Calculated properties

r2SCAN+U gives Mn2Si4O11 in P-1 an energy above the convex hull of 80 meV per atom and a density of 3.37 g/cm^3. DD-r2SCANH predicts that NiSnF6 in R-3 (-1% [0001] uniaxial strain) has a magnetization M of 0.25 μB per atom. r2SCAN+rVV10 predicts that InSbO3 in R-3 has a B_0 of 38 GPa. r2SCAN with HSE06 band edges predicts that C-site B in 8H-SiC (Wyckoff position 2b at (1/3, 2/3, 0.22)) has a zero-phonon line (ZPL) for electron capture at q = 0 of 1.76 eV, a lattice relaxation energy for electron capture by the 0 charge state of 0.33 eV, an average phonon energy for electron capture in charge state 0 of 93 meV, a Huang–Rhys factor S (lower bound, electron capture, q = 0) of 3.5, a classical activation energy for non-radiative electron capture by a centre of charge 0 of 1.55 eV and a vertical emission energy for radiative electron capture by the 0 state of 1.43 eV. DD-RSH-CAM with spin-orbit coupling gives ordered Cd0.125Zn0.875S in F-43m a computed band gap E_g of 3.75 eV. HSE06 predicts that C12H14N6Ni in P-1 has a computed E_g (direct) of 4.49 eV and a computed band gap with SOC of 4.48 eV. PBEsol predicts that ordered Mg0.5Zn1.5PbTe3 in P3m1 (fixed MgHg2Zn3Te6 cell) (remark: doubtful: the gap is so narrow that the bands may be inverted) has a hole eff. mass (directional harmonic avg.) of 0.389 m0. r2SCAN+rVV10 gives a tetragonal CuInS2 (110)/tetragonal InGaP2 (112) [zincblende (110)] heterostructure, lattice match 2 (remark: not checked against measurements) a valence band offset ΔE_v (positive if lower in InGaP2) of 0.29 eV and a conduction band offset ΔE_c (positive if lower in InGaP2) of -0.74 eV. r2SCAN with HSE06 band edges gives the crystalline Mo3Ag/a-HfO2 interface, with 7 O/nm² at the interface (remark: a learned potential made the glass; doubtful) a p-SBH of 3.273 eV. HSE06 with spin–orbit coupling predicts that free carriers (electrons) in Ba(SCN)2 in C2/c has a thermopower S with 1e+18 carriers/cm³ at 300 K of -700 μV K⁻¹, a thermopower S with 1e+19 carriers/cm³ at 300 K of -502 μV K⁻¹, a thermopower S with 1e+20 carriers/cm³ at 300 K of -307 μV K⁻¹ and a thermopower S with 1e+21 carriers/cm³ at 300 K of -123 μV K⁻¹. HSE06 predicts that C18H20O8P2Pb in C2 has a computed E_g (direct) of 5.17 eV, a computed band gap with SOC of 5.15 eV and a computed lowest direct bandgap including spin-orbit interaction of 5.17 eV. r2SCAN with HSE06's shift predicts that amorphous Ta84Ge9Ti7 oxide (remark: a learned potential made the glass) has a computed optical gap E_opt from Tauc extrapolation of 4.558 eV and a RI at 633 nm of 2.097. r2SCAN+rVV10 gives the cubic Cu3TaS4 (110)/cubic CaF2 (110) interface an interfacial work of separation of 0.577 J/m2, a minimum interfacial distance of 1.92 Å and a potential step due to the interface dipole of 0.945 eV. r2SCAN gives Na3AuS2 in R-3c an average partial charge on sodium by Bader partitioning of 0.85 e, an average partial charge on gold by Bader partitioning of -0.22 e and an average partial charge on sulfur by Bader partitioning of -1.16 e. r2SCAN+U gives AlW3O8 in P-1 a maximum spin moment within an atomic sphere of 0.77 μB. r2SCAN predicts that Mg2Co3MnS8 in R-3m has a size of the Co NMR quadrupolar coupling C_Q of 20.3 MHz, a highest-frequency Co NQR line of 4.23 MHz, an EFG V_zz (Mn) of -1.83 ×10²¹ V/m², a manganese electric field gradient (EFG) asymmetry parameter of 0.00, a size of the Mn NMR quadrupolar coupling C_Q of 14.6 MHz and a highest-frequency Mn NQR line of 4.38 MHz. r2SCAN+U+rVV10 gives ordered VI1.5Br0.5 in C2/m a maximum spin moment within an atomic sphere of 2.62 μB. r2SCAN+rVV10 gives NaHoSe2 in R-3m (temperature: 300 K) a median phonon group velocity (heat-carrying modes, κ_max direction) of 1.4 km s⁻¹ and a median relaxation time τ of the heat carriers in the direction of maximum thermal conductivity of 12 ps. HSE06 gives TaRh2 in Cmcm a lowest ω_opt(Γ) (< 0 if imaginary) of 88.55 cm⁻¹. r2SCAN+rVV10 predicts that CoNi3 in I4/mmm has a V/N of 10.5 Å³ per atom. PBEsol gives Co2Pt7 in P-31m a density of 19.26 g/cm^3, an avg. NN distance r_NN of 2.654 Å, an a of 4.714 Å, a cell parameter along the c axis of 6.647 Å and an average distance from the Pt site to its 12 nearest neighbors of 2.729 Å. DD-PBE0 gives ordered Mg0.25Hg0.75S0.75Te0.25 in Pmn2_1 a computed minimum direct energy gap of 1.052 eV. r2SCAN+U gives Ba2YbUO6 in P-1 a formation energy per atom of -3.51 eV atom⁻¹. r2SCAN+rVV10 predicts that the (011) surface of MgNi2Bi4 in Cmcm (ending in MgBi (out of MgBi2) over Bi (out of MgBi2) and Ni) has an isotropic part of the surface stress tensor (positive for tension) of 0.1 N/m. r2SCAN gives La9Ru4In5 in I4/mmm a nearest-neighbour La–Ru distance of 2.63 Å, a nearest-neighbour Ru–In distance of 2.77 Å and a nearest-neighbour La–In distance of 3.38 Å. r2SCAN predicts that Nb3AuC2 in P6_3/mmc has a reflectivity (450 nm) of 48 %, a reflectivity (550 nm) of 56 %, a reflectivity (633 nm) of 62 % and a reflectivity (650 nm) of 64 %. r2SCAN gives Al2AsSb in P-4m2 (+2.4% biaxial strain in the (001) plane, other dimensions held) (remark: without LO-TO splitting) a highest Γ-point phonon frequency of 346 cm⁻¹. r2SCAN gives Ti2PdCuGa2 in P-6m2 a nearest-neighbour Cu–Ga distance of 2.47 Å, a nearest-neighbour Pd–Ga distance of 2.47 Å and a nearest-neighbour spacing d(Ti–Ti) of 2.81 Å. PBEsol+DMFT gives SrMnP in P4/nmm a computed band gap E_g of 0.00 eV. r2SCAN gives Ag3MnPd3O8 in C2/m a Fermi-level DOS projected onto Ag 4d orbitals (per eV per Ag atom) of 0.004, a Fermi-level DOS projected onto Mn 3d orbitals (per eV per Mn atom) of 0.010, a Fermi-level DOS projected onto Pd 4d orbitals (per eV per Pd atom) of 0.046 and a Fermi-level DOS projected onto O 2p orbitals (per eV per O atom) of 0.011. r2SCAN+rVV10 gives RbErZnTe3 in Cmcm a ΔE(VB1–VB2) of 0.11 eV. HSE06 gives BaInO3 in Pm-3m a computed single-spin-channel band gap of 4.70 eV.